Computed values

r2SCAN run on MgGeF₆ (R3̄, No. 148), (101̄1) slab, top layer half a plane of Mg, then F finished: occupied surface-state energy relative to the VBM = 1.11 eV, direction-averaged surface stress (tensile positive) = -0.7 N/m
r2SCAN run on Ba2Ga2SiO7 (P21), (100) surface, ending in half a plane of Ba over O finished: occupied surface-state energy relative to the VBM = 0.11 eV, direction-averaged surface stress (tensile positive) = 0.1 N/m